DFT results

crystal	space group	functional	energy above hull [meV/atom]	cohesive energy [eV/atom]	states at Fermi level [per eV per atom]	unenhanced Sommerfeld coefficient [mJ/(mol K²)]	density [g/cm³]
monoclinic Ni₄CuGa	C2/m	r²SCAN	95	4.31	0.87	12.36	9.23